Calculated properties

crystal; space group; method; result
CmZnAl3; #107; r2SCAN; "Cm 6d partial density of states at the Fermi level per eV per Cm atom 0.56; Cm 5f partial density of states at the Fermi level per eV per Cm atom 0.22; PDOS(EF) of zinc 3d orbitals per eV per atom of Zn 0.012; PDOS(EF) of aluminum 3p orbitals per eV per atom of Al 0.16"
PdGeBi; C2/m; r2SCAN; "PDOS(EF) of palladium 4d orbitals per eV per atom of Pd 0.14; PDOS(EF) of germanium 4s orbitals per eV per atom of Ge 0.039; PDOS(EF) of germanium 4p orbitals per eV per atom of Ge 0.29; PDOS(EF) of bismuth 6s orbitals per eV per atom of Bi 0.035; PDOS(EF) of bismuth 6p orbitals per eV per atom of Bi 0.47"
intermetallic YPdIn2; #63; r2SCAN; "PDOS(EF) of yttrium 4d orbitals per eV per atom of Y 0.74; PDOS(EF) of palladium 4d orbitals per eV per atom of Pd 0.12; PDOS(EF) of indium 5s orbitals per eV per atom of In 0.030; PDOS(EF) of indium 5p orbitals per eV per atom of In 0.28"
intermetallic MgNb2Pt9; #123; r2SCAN; "PDOS(EF) of niobium 4d orbitals per eV per atom of Nb 0.46; PDOS(EF) of platinum 5d orbitals per eV per atom of Pt 0.13"
La2Rh4GaGe3 (lanthanum rhodium gallium germanide); #115; r2SCAN; PDOS(EF) of germanium 4p orbitals per eV per atom of Ge 0.48
intermetallic ZrRhPtIn; #216; r2SCAN; "PDOS(EF) of zirconium 4d orbitals per eV per atom of Zr 0.55; PDOS(EF) of rhodium 4d orbitals per eV per atom of Rh 0.73; PDOS(EF) of platinum 5d orbitals per eV per atom of Pt 0.37; PDOS(EF) of indium 5s orbitals per eV per atom of In 0.057; PDOS(EF) of indium 5p orbitals per eV per atom of In 0.33"
Cu2TaF8 (copper tantalum fluoride); #164; r²SCAN+U; "PDOS(EF) of copper 3d orbitals per eV per atom of Cu 0.65; PDOS(EF) of tantalum 5d orbitals per eV per atom of Ta 0.026; PDOS(EF) of fluorine 2p orbitals per eV per atom of F 0.022"
RbLuCuS3; Cmcm; r2SCAN; "PDOS(EF) of lutetium 5d orbitals per eV per atom of Lu 0.080; PDOS(EF) of lutetium 4f orbitals per eV per atom of Lu 0.019; PDOS(EF) of copper 3d orbitals per eV per atom of Cu 1.02; PDOS(EF) of sulfur 3p orbitals per eV per atom of S 0.69"
MnFe2Ru; I4/mmm; r2SCAN; "PDOS(EF) of manganese 3d orbitals per eV per atom of Mn 0.53; PDOS(EF) of iron 3d orbitals per eV per atom of Fe 0.75; PDOS(EF) of ruthenium 4d orbitals per eV per atom of Ru 0.88"
Ir2CrAl; I4/mmm; r2SCAN; "PDOS(EF) of iridium 5d orbitals per eV per atom of Ir 0.39; PDOS(EF) of chromium 3d orbitals per eV per atom of Cr 0.63; PDOS(EF) of aluminum 3p orbitals per eV per atom of Al 0.10"
Nb14RuPt; Cmmm; r2SCAN; "PDOS(EF) of niobium 4d orbitals per eV per atom of Nb 0.78; PDOS(EF) of ruthenium 4d orbitals per eV per atom of Ru 0.52; PDOS(EF) of platinum 5d orbitals per eV per atom of Pt 0.28"
Y2Ni3Ga; P63/mmc; r2SCAN; "PDOS(EF) of yttrium 4d orbitals per eV per atom of Y 0.60; PDOS(EF) of nickel 3d orbitals per eV per atom of Ni 0.58; PDOS(EF) of gallium 4s orbitals per eV per atom of Ga 0.023; PDOS(EF) of gallium 4p orbitals per eV per atom of Ga 0.72"
La4InBiN (lanthanum indium bismuth nitride); #63; r²SCAN+rVV10; "PDOS(EF) of lanthanum 5d orbitals per eV per atom of La 0.97; PDOS(EF) of lanthanum 4f orbitals per eV per atom of La 0.098; PDOS(EF) of indium 5s orbitals per eV per atom of In 0.018; PDOS(EF) of indium 5p orbitals per eV per atom of In 0.43; PDOS(EF) of bismuth 6s orbitals per eV per atom of Bi 0.005; PDOS(EF) of bismuth 6p orbitals per eV per atom of Bi 0.076"
Sc4Hf2Al3N3 (scandium hafnium aluminum nitride); #15; r2SCAN; "PDOS(EF) of scandium 3d orbitals per eV per atom of Sc 0.51; PDOS(EF) of hafnium 5d orbitals per eV per atom of Hf 0.58; PDOS(EF) of aluminum 3p orbitals per eV per atom of Al 0.19; PDOS(EF) of nitrogen 2p orbitals per eV per atom of N 0.040"
Pd2Au; Immm; r2SCAN; "PDOS(EF) of palladium 4d orbitals per eV per atom of Pd 1.37; PDOS(EF) of gold 5d orbitals per eV per atom of Au 0.36"
B3Ge2Ni8; #59; r2SCAN; "PDOS(EF) of nickel 3d orbitals per eV per atom of Ni 0.27; PDOS(EF) of germanium 4s orbitals per eV per atom of Ge 0.040; PDOS(EF) of germanium 4p orbitals per eV per atom of Ge 0.15; PDOS(EF) of boron 2p orbitals per eV per atom of B 0.13"
intermetallic SrTiSn3; #194; r2SCAN; "PDOS(EF) of strontium 4d orbitals per eV per atom of Sr 0.14; PDOS(EF) of titanium 3d orbitals per eV per atom of Ti 1.25; PDOS(EF) of tin 5s orbitals per eV per atom of Sn 0.013; PDOS(EF) of tin 5p orbitals per eV per atom of Sn 0.33"
MoIrP; Pnma; r2SCAN; "PDOS(EF) of molybdenum 4d orbitals per eV per atom of Mo 0.31; PDOS(EF) of iridium 5d orbitals per eV per atom of Ir 0.20; PDOS(EF) of phosphorus 3p orbitals per eV per atom of P 0.031"
Hf6VBi2; P-62m; r2SCAN; "PDOS(EF) of hafnium 5d orbitals per eV per atom of Hf 0.56; PDOS(EF) of vanadium 3d orbitals per eV per atom of V 0.84; PDOS(EF) of bismuth 6s orbitals per eV per atom of Bi 0.004; PDOS(EF) of bismuth 6p orbitals per eV per atom of Bi 0.055"
intermetallic Sr2Ca3Ag4; #14; r2SCAN; "PDOS(EF) of strontium 4d orbitals per eV per atom of Sr 0.62; PDOS(EF) of calcium 3d orbitals per eV per atom of Ca 0.47; PDOS(EF) of silver 4d orbitals per eV per atom of Ag 0.024"
AgSe4SrTe2; #121; r²SCAN+rVV10; "PDOS(EF) of silver 4d orbitals per eV per atom of Ag 0.058; PDOS(EF) of strontium 4d orbitals per eV per atom of Sr 0.024; PDOS(EF) of tellurium 5s orbitals per eV per atom of Te 0.016; PDOS(EF) of tellurium 5p orbitals per eV per atom of Te 0.60; PDOS(EF) of selenium 4p orbitals per eV per atom of Se 0.21"
Au2CuMg2Sc2Zn; #115; r2SCAN; "PDOS(EF) of scandium 3d orbitals per eV per atom of Sc 1.16; PDOS(EF) of copper 3d orbitals per eV per atom of Cu 0.11; PDOS(EF) of gold 5d orbitals per eV per atom of Au 0.077; PDOS(EF) of zinc 3d orbitals per eV per atom of Zn 0.011"
intermetallic LaYPd; #14; r2SCAN; "PDOS(EF) of lanthanum 5d orbitals per eV per atom of La 1.19; PDOS(EF) of lanthanum 4f orbitals per eV per atom of La 0.11; PDOS(EF) of yttrium 4d orbitals per eV per atom of Y 0.93; PDOS(EF) of palladium 4d orbitals per eV per atom of Pd 0.12"
Y3ScSb4; P2/c; r²SCAN+rVV10; "PDOS(EF) of yttrium 4d orbitals per eV per atom of Y 0.15; PDOS(EF) of scandium 3d orbitals per eV per atom of Sc 0.15; PDOS(EF) of antimony 5s orbitals per eV per atom of Sb 0.00; PDOS(EF) of antimony 5p orbitals per eV per atom of Sb 0.083"